{"compound": "warwickite-type CoFeO₄B", "method": "HSE06", "largest magnitude of the magnetisation integrated over one Fe-centred atomic sphere [μ_B]": 4.04, "largest magnitude of the magnetisation integrated over one Co-centred atomic sphere [μ_B]": 2.59, "largest magnitude of the magnetisation integrated over one O-centred atomic sphere [μ_B]": 0.32}